crystal & symmetry & system & functional & reorganization energy for electron capture by the q = 0 defect [eV] & average vibrational quantum for electron capture by a centre of charge 0 [meV] & lower bound on the HR factor for electron capture at charge 0 \\
\hline
trigonal tellurium & P3$_1$21 & substitutional fluorine dopant & HSE06 & 0.26 & 11 & 23.0 \\